Simulation summary

Crystal & Space group & Theory & Unit-cell volume [Å³] & Number of atoms in the cell \\
\hline
PdBa2PH & P21/m & AM05 & 251.3 & 10 \\